Calculated properties

crystal  space group  experimental value  theory  result
RhI2Br  C2/m, no. 12  -  r2SCAN+rVV10  E_hull 4 meV atom⁻¹; cohesive energy 2.97 eV per atom; ρ_calc 5.92 g cm⁻³; SOC-corrected formation energy -0.411 eV per atom
mariinskite (beryllium chromite)  -  density = 4420 kg/m³  r2SCAN+U  E_hull 0.0 meV atom⁻¹; ρ_calc 4.63 g cm⁻³